First-principles data

Within r2SCAN0, Au$_{2}$V (space group Cmcm, No. 63) is found to have a spin moment at the V site of 2.51 Bohr magnetons.